crystal, space group, functional, remark, result
NaY2AgS4, "Imma, #74", r2SCAN, -, cell volume V 705.6 Å³; number of formula units Z 4
NaIF6, R-3, r²SCAN0+SOC, -, cell volume V (hexagonal axes) 390.8 Å³; number of atoms in the cell 24
BaSr3Mg2, "P4/mmm, #123", r2SCAN, -, cell volume V 270.2 Å³; number of formula units Z 1; volume per atom 45.04 Å³
GaAl2Sb3, "Cc, #9", PET-OMat-S (machine-learned potential), -, cell volume V (Z = 4) 724.2 Å³
Ba(IO3)2·H2O, "C2/c, #15", optB86b-vdW, -, cell volume V 705.1 Å³; number of atoms in the cell 48; volume per atom 14.69 Å³
BN, F-43m, PET-OMat-S (machine-learned potential), -, cell volume V 47.52 Å³; number of atoms in the cell 8
Pb2HgSe3, "Immm, #71", LDA, -, cell volume V 305.1 Å³; number of formula units Z 2; volume per atom 25.42 Å³
Sr2PdH4, "I4/mmm, #139", r2SCAN, -, cell volume V 209.8 Å³; number of atoms in the cell 14
LiH (lithium hydride), "P6_3/mmc, #194", r2SCAN, -, cell volume V 65.20 Å³; number of atoms in the cell 8
Rb2K2MgBi2, "R-3m, #166", r2SCAN, -, "cell volume V (hexagonal axes, 21 atoms) 1055 Å³; volume per atom 50.24 Å³"
4H-silicon carbide, "P6_3mc, #186", r2SCAN, -, cell volume V (8 atoms) 82.65 Å³; volume per atom 10.33 Å³
LuCo2Al, "Fm-3m, #225", r2SCAN, -, cell volume V 232.0 Å³; number of atoms in the cell 16
VMn2Sn, P4/mmm, PBEsol, doubtful, cell volume V (Z = 1) 55.07 Å³; volume per atom 13.77 Å³
LiIrAl2, "Fm-3m, #225", r2SCAN, -, cell volume V 215.8 Å³; number of atoms in the cell 16
In5Al2Sb3As4, "R3m, #160", r2SCAN, -, cell volume V (hexagonal axes) 1245 Å³; number of formula units Z 3
mixed-valence perovskite CsAuI3, -, r²SCAN+rVV10, -, cell volume V 809.4 Å³; number of atoms in the cell 20; volume per atom 40.47 Å³